DFT results

- Pt2Al3 (P-3m1): r2SCAN meta-GGA mean Bader basin volume (Pt) 30.9 Å³, mean Bader basin volume (Al) 6.0 Å³
- CsHg2InCl8 (P-1): r2SCAN+rVV10 mean Bader basin volume (Cs) 38.8 Å³, mean Bader basin volume (Hg) 24.2 Å³, mean Bader basin volume (In) 13.7 Å³, mean Bader basin volume (Cl) 30.4 Å³
- MnNi2P (Pnma): r2SCAN meta-GGA mean Bader basin volume (Mn) 10.8 Å³, mean Bader basin volume (Ni) 11.3 Å³, mean Bader basin volume (P) 13.5 Å³
- Ca6RhCu2 (P21/c): r2SCAN meta-GGA mean Bader basin volume (Ca) 20.6 Å³, mean Bader basin volume (Rh) 45.8 Å³, mean Bader basin volume (Cu) 48.7 Å³
- C14H28N2O12Zn (P-1): r2SCAN+rVV10 mean Bader basin volume (N) 12.6 Å³, mean Bader basin volume (H) 3.5 Å³, mean Bader basin volume (Zn) 8.9 Å³, mean Bader basin volume (C) 8.8 Å³, mean Bader basin volume (O) 17.7 Å³
- orthorhombic erbium manganite: r2SCAN+U mean Bader basin volume (Er) 12.2 Å³, mean Bader basin volume (Mn) 7.6 Å³, mean Bader basin volume (O) 11.9 Å³
- EuAuGe (Imm2): r2SCAN meta-GGA mean Bader basin volume (Eu) 19.4 Å³, mean Bader basin volume (Au) 26.1 Å³, mean Bader basin volume (Ge) 21.3 Å³
- K2Se2S (Cmc21): r2SCAN+rVV10 mean Bader basin volume (K) 21.7 Å³, mean Bader basin volume (Se) 37.6 Å³, mean Bader basin volume (S) 27.4 Å³